Task: estimate the r²SCAN+rVV10 with HSE06 band edges result for sulfur-site nitrogen (NS) in CdInPS [R3m] (in the growth that favours it most).
Answer: formation energy with Fermi level in mid gap 2.32 eV

Q: What does r²SCAN+rVV10 give for BaSrMgAs₂ [Cmc2₁]?
A: The rms displacement along one axis at 0 K (Ba) is 0.040 Å, the rms displacement along one axis at 0 K (Sr) is 0.046 Å, the rms displacement along one axis at 0 K (Mg) is 0.060 Å and the rms displacement along one axis at 0 K (As) is 0.044 Å.